Computed values

We ran r²SCAN on the (31-2) surface of Y4ZrN5 [C2/m] (remark: on (31−2), with the saddle 0.29 eV below the gas) and found that its barrier to splitting gaseous NH3 in r2SCAN is 0.00 eV.